Simulation summary

## ScCu5 in F-43m
DFT-r2SCAN results
elastic constant (C11): 197 GPa
elastic constant (C12): 105 GPa
elastic constant (C44): 52.6 GPa

## C13H18N4S in P-1
r²SCAN+rVV10 results
elastic constant (C44): 5.1 GPa
elastic constant (C55): 4.4 GPa
elastic constant (C66): 2.8 GPa
elastic constant (C14): -0.8 GPa
elastic constant (C15): 0.8 GPa
elastic constant (C16): 0.8 GPa

## C2H10MgN8O4 in P21/c
r²SCAN+rVV10 results
elastic constant (C11): 44.8 GPa
elastic constant (C12): 41.9 GPa
elastic constant (C13): 16.9 GPa
elastic constant (C22): 91.1 GPa
elastic constant (C23): 26.7 GPa
elastic constant (C33): 36.5 GPa

## YRuAl in Pnma
DFT-r2SCAN results
elastic constant (C11): 167 GPa
elastic constant (C12): 93.0 GPa
elastic constant (C13): 79.4 GPa
elastic constant (C22): 149 GPa
elastic constant (C23): 106 GPa
elastic constant (C33): 168 GPa

## Hf3Cu4Si2 in P-62m
DFT-r2SCAN results
elastic constant (C11): 255 GPa
elastic constant (C12): 96.7 GPa
elastic constant (C13): 123 GPa
elastic constant (C33): 251 GPa
elastic constant (C44): 124 GPa

## VRuRhIr in Pmmm
DFT-r2SCAN results
elastic constant (C44): 236 GPa
elastic constant (C55): 240 GPa
elastic constant (C66): 252 GPa

## Ti4Ge3Si in P21/m
DFT-r2SCAN results
elastic constant (C46): 3.0 GPa

## CaCd(OH)2Cl2 in P3m1
r²SCAN+rVV10 results
elastic constant (C11): 95.2 GPa
elastic constant (C12): 47.8 GPa
elastic constant (C13): 35.7 GPa
elastic constant (C33): 54.9 GPa
elastic constant (C44): 19.1 GPa
elastic constant (C14): 2.3 GPa